Simulation summary

compound & symmetry & theory & unit cell volume [Å³] & number of atoms in the cell & volume per atom [Å³] \\
\hline
HfAuZn$_{4}$ & P6/mmm & MACE-MPA-0 (machine-learned potential) & 97.38 & 6 & 16.23 \\